Task: estimate the r²SCAN result for monoclinic Sm2OS2 (P21/c).
Answer: largest ωLO among the polar modes 481 cm^-1

Task: estimate the r2SCAN and r2SCAN+rVV10 result for HgC4N2H4Br2 (C2/m).
Answer: largest ωLO among the polar modes 3178 cm^-1

Q: What does r²SCAN give for monoclinic Cu2ZrSe3 (C2/m)?
A: The largest ωLO among the polar modes is 281 cm^-1.

Task: estimate the r2SCAN and r2SCAN+rVV10 result for monoclinic AgP3Se6 (C2).
Answer: largest ωLO among the polar modes 495 cm^-1

Task: estimate the r2SCAN+U and HSE06 result for triclinic Mg10FeO11 (P-1).
Answer: largest ωLO among the polar modes 716 cm^-1

Q: What does r2SCAN and r2SCAN+rVV10 give for rhombohedral ordered Cd0.5Zn0.5Te (R3m)?
A: The largest ωLO among the polar modes is 195 cm^-1.

Task: estimate the r²SCAN result for NdMoBO6 (P21/c).
Answer: largest ωLO among the polar modes 1451 cm^-1

Task: estimate the r2SCAN and HSE06 result for rhombohedral In6ReO12 (R-3).
Answer: largest ωLO among the polar modes 707 cm^-1

Q: What does r²SCAN give for fresnoite (Ba2TiSi2O8)?
A: The largest ωLO among the polar modes is 1093 cm^-1.

Q: What does r²SCAN give for monoclinic K3VO(CO3)(O2)2 (Cm)?
A: The largest ωLO among the polar modes is 1628 cm^-1.

Q: What does r²SCAN give for monoclinic BaZnAlF7 (P21/c)?
A: The largest ωLO among the polar modes is 676 cm^-1.

Q: What does r2SCAN+U and HSE06 give for monoclinic Sr2FeAl3O8 (P21)?
A: The largest ωLO among the polar modes is 904 cm^-1.

Task: estimate the r²SCAN result for cubic LaAlO3 (Pm-3m).
Answer: largest ωLO among the polar modes 741 cm^-1